DFT results

| compound | space group | system | functional | remark | result |
|---|---|---|---|---|---|
| chalcopyrite CuAlS2 | I-42d | N on S's site | r2SCAN with HSE06 band edges | - | no. of unpaired electrons for defect charge 0 1; no. of unpaired electrons for defect charge -1 0.00 |
| AgK2SbS4 | Pnn2 | point defect S_i | r2SCAN+rVV10 with HSE06 band edges | further charges may be stable | no. of unpaired electrons for defect charge +1 1; no. of unpaired electrons for defect charge 0 0.00 |
| hafnium(IV) nitride (Hf3N4) | C2/m | point defect V_Hf, Wyckoff position 2a (0, 0, 0) | r2SCAN with HSE06 band edges | - | no. of unpaired electrons for defect charge +2 0.00; no. of unpaired electrons for defect charge +1 1; no. of unpaired electrons for defect charge 0 0.00; no. of unpaired electrons for defect charge -4 0.00 |
| cubic magnesium arsenide | Ia-3 | point defect O_As, 24d: 0.27, 0, 0.25 | r2SCAN with HSE06 band edges | - | no. of unpaired electrons for defect charge +1 0.00; no. of unpaired electrons for defect charge 0 1; no. of unpaired electrons for defect charge -1 0.00 |
| calcium metagermanate (CaGeO3) | P-1 | point defect Li_Ca, 2i position, fractional coordinates 0.28, 0.89, 0.87 | r2SCAN with HSE06 band edges | - | no. of unpaired electrons for defect charge +1 0.00; no. of unpaired electrons for defect charge 0 1; no. of unpaired electrons for defect charge -1 0.00 |
| hafnium titanate (HfTiO4) | P-1 | point defect F_O, 2i position, fractional coordinates 0.22, 0.08, 0.88 | r2SCAN with HSE06 band edges | - | no. of unpaired electrons for defect charge +1 0.00; no. of unpaired electrons for defect charge 0 1 |
| monoclinic ZrO2 | P21/c | Zr vacancy | r2SCAN with HSE06 band edges | - | no. of unpaired electrons for defect charge +1 1; no. of unpaired electrons for defect charge 0 0.00; no. of unpaired electrons for defect charge -1 1 |
| CuBO2 | I-42d | F on O's site | r2SCAN with HSE06 band edges | - | no. of unpaired electrons for defect charge +1 0.00; no. of unpaired electrons for defect charge 0 1; no. of unpaired electrons for defect charge -1 0.00 |